Crystal, Symmetry, Case, Method, Lattice thermal conductivity within one 100 nm grain (a) [W/(m K)], Lattice thermal conductivity within one 100 nm grain (b) [W/(m K)], Lattice thermal conductivity within one 100 nm grain (c) [W/(m K)]
NdBO3, P-1, at 600 K, DFT (r2SCAN), 1.4, 1.4, 1.5